First-principles data

NH4CsI2 (I4_1/amd, No. 141) | r²SCAN+rVV10 | magnitude of the N quadrupole coupling constant: 0.141 MHz | N NQR frequency ν_NQR (highest line): 0.106 MHz | principal EFG component Vzz at the H site: 3.11 ×10²¹ V/m² | quadrupole asymmetry parameter for hydrogen: 0.02 | magnitude of the H quadrupole coupling constant: 0.215 MHz | H NQR frequency ν_NQR (highest line): 0.162 MHz
CaZrGeO5 (P-1, No. 2), at 300 K | DFT (r2SCAN) | lattice thermal conductivity κL of an individual 100 nm crystallite along the a axis: 2.2 W/mK | b-axis lattice thermal conductivity of a single 100 nm grain: 2.5 W/mK | κL ∥ c (within one 100 nm grain): 2.4 W/mK
In4AlAsN2Sb2 (Cm, No. 8) | hybrid DFT (HSE06) | density of states within about 0.4 eV of the Fermi energy: 0.110 states/eV per atom
Hf3ZrTiSe10 (Cm, No. 8), 2D form, 2 layers | r²SCAN+D3(BJ) | cleaving energy: 0.37 J/m^2
R-3m Bi2Te3(0001) on P63/mmc BN(0001) | r²SCAN+rVV10 | work of separation W_sep: 0.279 J/m^2 | minimum atom–atom distance between film and substrate: 3.72 Å | interface dipole (ID): 0.263 eV
Ba2SeS2 (Cmc21) | DFT (PBEsol) | heat of formation: -1.66 eV per atom
Sr2CaP2 (Ibam), Eu on Ca's site, in the growth that favours it most | r²SCAN+rVV10 with HSE06 band edges | energy of formation for net charge +1 with the electron chemical potential at the VBM: -0.16 eV | energy of formation for net charge 0 with the electron chemical potential at the VBM: 0.22 eV | energy of formation for net charge -1 with the electron chemical potential at the VBM: 2.27 eV
BiMnS2Cl (Pnma, No. 62), (101)-oriented surface, terminated by Cl over S, from the bulk band edges | DFT (r2SCAN) | conduction band minimum below the vacuum level: 3.90 eV
SnBi (Imm2, No. 44) | r²SCAN+rVV10 | unscreened plasma energy of the conduction electrons: 8.64 eV | lowest principal unscreened plasma frequency: 8.41 eV | lowest plasmon energy: 14.16 eV | localised surface plasmon Q factor (−ε1/ε2) for 633 nm light: 2.1 | solar-weighted absorptance of an optically thick sample: 14 % | T_lum (film thickness 10 nm): 20 %
amorphous hafnium lanthanum oxynitride (Hf0.93La0.07O1.087N0.585) | r²SCAN+rVV10 (remark: a learned potential made the glass) | average Born effective charge of Hf: 4.87 e | average Born effective charge of La: 4.41 e | average Born effective charge of N: -3.27 e | average Born effective charge of O: -2.69 e
Y2MgAu4Al3 (P-4m2, No. 115) | DFT (r2SCAN) | imaginary part of the interband dielectric function at 0.5 eV: 74 | imaginary part of the interband dielectric function at 0.75 eV: 43 | imaginary part of the interband dielectric function at 1 eV: 28 | imaginary part of the interband dielectric function at 1.25 eV: 22 | imaginary part of the interband dielectric function at 1.5 eV: 20 | imaginary part of the interband dielectric function at 2 eV: 9.8
Sr3Bi2 (R-3), at 600 K | r²SCAN+rVV10 | third- to second-order force ratio F3/F2 in percent at classical thermal displacements: 27 | percent of heat-carrying phonon scattering due to four-phonon processes: 10 | coherence contribution to lattice thermal conductivity in percent: 24
tetragonal Ti2N(210) on top of monoclinic Co2Al9(101) | r²SCAN+rVV10 | work of separation W_sep: 3.76 J/m^2 | minimum atom–atom distance between film and substrate: 1.98 Å
CuNiInF6 (P-31c, No. 163) | r²SCAN+U (remark: without LO-TO splitting) | highest phonon wavenumber at q = 0 (without LO–TO splitting): 436 cm^-1
FePd5S (P4/mmm, No. 123) | DFT (r2SCAN) | net magnetic moment μ: 0.00 μ_B/atom
SrMg2Al (Cmcm, No. 63) | DFT (r2SCAN) | orbital-resolved DOS at EF for Sr 4d (eV⁻¹ per Sr atom): 0.72 | orbital-resolved DOS at EF for Al 3p (eV⁻¹ per Al atom): 0.74